Calculated properties

| Crystal | Space group | Method | Result |
|---|---|---|---|
| Ba2Mg12Pt7 | P-6, #174 | r2SCAN | conventional cell volume 432.2 Å³; number of formula units Z 1; volume per atom 20.58 Å³ |
| Cu2MgSnSTe3 | Cm | PBEsol | conventional cell volume 428.6 Å³; number of atoms in the cell 16; volume per atom 26.78 Å³ |
| Li3Ge | Fm-3m, #225 | revPBE+D3(BJ) | conventional cell volume 211.6 Å³; number of atoms in the cell 16 |
| Eu4MgIn3 | R-3m | HSE06 | conventional cell volume (hexagonal axes, Z = 3) 783.6 Å³ |
| Ga4SiO8 | C2/m | r2SCAN | conventional cell volume 271.7 Å³; number of formula units Z 2 |
| Cu2ZnSiSeSTe2 | Cm, #8 | PBEsol | conventional cell volume (Z = 2) 358.0 Å³ |
| Rb2KAu7 | R3m, #160 | r2SCAN | conventional cell volume (hexagonal axes) 1609 Å³; number of atoms in the cell 60 |
| K2AgAuF6 | I4/mmm, #139 | r2SCAN | conventional cell volume 350.2 Å³; number of atoms in the cell 20 |
| NaIr2 | Fd-3m, #227 | r2SCAN | conventional cell volume (24 atoms) 403.9 Å³ |
| HfGe4SiN8 | R3m, #160 | PBE | conventional cell volume (hexagonal axes) 452.4 Å³; number of atoms in the cell 42 |
| BeWN2 | R3m, #160 | r²SCAN+rVV10 | conventional cell volume (hexagonal axes) 105.8 Å³; number of atoms in the cell 12; volume per atom 8.820 Å³ |
| NaNO3 | Pnma, #62 | r²SCAN+rVV10 | conventional cell volume (Z = 4) 230.2 Å³ |